DFT results

r2SCAN gives Zr3Ni4Si4 in Immm (temperature: 2600, phases: both) an enthalpy of fusion at 2600 K from ab initio molecular dynamics of 468 kJ/mol, a first-principles MD volume change ΔV/V_cryst on going from the crystalline to the molten state at 2600 K of 8.5 %, a density in the molten state at 2600 K (DFT-MD) of 5.50 g/cm^3, an average atomic diffusion coefficient in the melt at 2600 K from ab initio molecular dynamics of 6.2 10⁻⁵ cm²/s, a g(E_F) of the melt at T = 2600 K from ab initio MD of 0.67 per eV and atom and a crystal volume V at T = 2600 K from ab initio MD of 15.70 Å³/atom.